DFT results

Crystal & Space group & System & measured & Theory & Remark & Result \\
\hline
Sc2C & P-3m1 & +1% biaxial strain in the (0001) plane & - & WC & - & lowest optical phonon at the zone centre (negative if imaginary) 207.2 cm⁻¹ \\
CaAg$_{3}$Rh$_{4}$O$_{12}$ & Im$\bar{3}$, #204 & - & - & DFT (r2SCAN) & - & site moments (Rh) 0.14 μB \\
BaLaGa3O7 & Cmm2 & - & - & hybrid DFT (HSE06) & - & calculated band gap 5.1 eV \\
F$\bar{4}$3m InAs(100) on F$\bar{4}$3m GaSb(100), fit 2 & - & - & the interface of GaSb with InAs: valence band offset 0.51 eV (in size) & r2SCAN+rVV10 & - & valence offset (film less substrate) -0.60 eV \\
MnSn & P6/mmm, #191 & - & - & hybrid DFT (HSE06) & doubtful & lowest optical phonon at the zone centre (negative if imaginary) 59.98 cm⁻¹ \\
rutile niobium dioxide & - & - & - & DFT (r2SCAN) & - & mean Bader basin volume (Nb) 10.1 Å³ \\
zinc selenide & - & migration of the Li$_{\mathrm{Zn}}$–v$_{\mathrm{Zn}}$ pair, triply negative & - & DFT (r2SCAN) & The guest and the vacancy have formal charges of one sign, so they may repel, and be kept together only by the definition; this method missed its lab check & migration barrier (in all three dimensions) 1.19 eV \\
CaCu$_{2}$GaF$_{8}$ & C2/m, #12 & - & - & DFT (r2SCAN) & - & elastic constant (C11) 132 GPa; elastic constant (C12) 33.8 GPa; elastic constant (C13) 49.0 GPa; elastic constant (C22) 106 GPa; elastic constant (C23) 67.6 GPa; elastic constant (C33) 148 GPa \\
Ga$_{3}$BNAs$_{3}$ & P1, #1 & Ga$_{\mathrm{As}}$ (q = 0) center (next to 4 Ga), calculated in a cell of 32 atoms & - & HISS & - & density of states within about 0.4 eV of the Fermi level 0.079 states/eV per atom \\
C$_{3}$H$_{19}$NNa$_{2}$O$_{12}$P$_{2}$ & P$\bar{1}$, #2 & - & - & r2SCAN+rVV10 & - & electrons per atom (filled shells, N 2p) 3.9; band centre from the valence band top (filled shells, N 2p) -7.20 eV; electrons per atom (filled shells, H 1s) 0.4; band centre from the valence band top (filled shells, H 1s) -6.68 eV \\
SrCoNpO5 & C2/c & - & - & r2SCAN+U & - & mean electron mass 2.50 m_e \\
GdTiSiO$_{5}$ & Pbam, #55 & - & - & r2SCAN+U & the magnetic order is undecided & largest atomic moment 6.86 μB; magnetisation 0.79 T; lead of parallel spins over the best other order -8 meV per magnetic atom \\